DFT results

Compound  Space group  Theory  Cell volume V (Z = 1) [Å³]  Volume per atom [Å³]
TiW  Pm-3m  PET-OMat-S (machine-learned potential)  32.10  16.05